Computed values

Formula  Space group  Theory  Phonon free energy F_ph(50 K) [meV/atom]  Phonon free energy F_ph(100 K) [meV/atom]  Phonon free energy F_ph(200 K) [meV/atom]  Phonon free energy F_ph(298 K) [meV/atom]  Phonon free energy F_ph(600 K) [meV/atom]  Phonon free energy F_ph(1000 K) [meV/atom]
ZnIn2Se3S  P1  r2SCAN+rVV10  28  23  0.0  -33  -179  -432
anatase-type TaON  -  r2SCAN  72  70  61  44  -42  -211
YMgCuP2  #156  r2SCAN  39  36  20  -5  -125  -342
Cu3TaTeSe2S  Cm  r2SCAN  29  24  2  -30  -173  -421
CaCu3Co4O12  #204  r2SCAN+U  76  75  69  57  -15  -165
NZP-type NaZr2(AsO4)3  -  r2SCAN  72  70  60  42  -48  -222
GdRe4Si2  Pnnm  r2SCAN  39  36  20  -6  -127  -347
Ca3Ga5  #63  r2SCAN  27  23  2  -30  -171  -418
K2UCl6  #2  r2SCAN+U  22  14  -14  -53  -218  -496
Ca2HfMoO6  #14  r2SCAN+U  61  60  51  34  -55  -230
SrLa2O4  Pnma  r2SCAN  43  40  25  1  -115  -326
Na3LiZnTeO6  #5  r2SCAN  62  61  53  37  -50  -220